r²SCAN+D3(BJ) predicts that the neutral V_Ca defect in intermetallic CaPdAu in C2/m (36-atom supercell, referenced to the pure elements) (remark: doubtful: it includes the strain energy of another functional's geometry) has a defect formation energy of 1.78 eV.
r2SCAN meta-GGA predicts that a neutral Sr interstitial in Sr5InGa5 in P-6m2 (33-atom cell, from the pure elements) has a defect formation energy of 2.76 eV.
r2SCAN meta-GGA predicts that the neutral V_O defect in larnite (Ca₂SiO₄) (under oxygen-rich conditions) has a defect formation energy of 5.99 eV.
r2SCAN meta-GGA gives a neutral Nb vacancy in NbW7 in R-3m (32-atom cell, Nb-rich) a defect formation energy of 4.15 eV.
r²SCAN+rVV10 predicts that the neutral V_Se defect in SnSeS in P6₃mc (under selenium-rich conditions) has a defect formation energy of 1.81 eV.
DFT-LDA predicts that a neutral N interstitial in Ta3MoS6Se2 in Imm2 (24-atom cell, from the pure elements) (remark: doubtful: it includes the strain energy of another functional's geometry) has a defect formation energy of 0.36 eV.
DFT (PBEsol) gives the neutral Biᵢ defect in barium bismuth selenide (Ba₄BiSe₂) in I4₁/amd (28-atom supercell, referenced to the pure elements) a defect formation energy of -1.08 eV.
DFT (PBEsol) predicts that the neutral V_Nb defect (next to 10 Nb and 4 Ti) in intermetallic TiNb₂Mo₃ in Cmm2 (24-atom supercell, referenced to the pure elements) has a defect formation energy of 2.83 eV.